Compound, Symmetry, Method, Result
La7Os4C9, C2/m, r2SCAN, energy above the hull (EAH) 0.0 meV atom⁻¹; cohesive energy 6.83 eV/atom; total density of states (TDOS) at EF 0.32 per eV per atom; band-structure Sommerfeld coefficient γ_band 15.2 mJ/(mol K²); ρ 8.35 g/cm^3; formation energy with SOC -0.398 eV/atom
RhCo, I41/amd, PBEsol+DMFT, γ 15.452 mJ/(mol K²)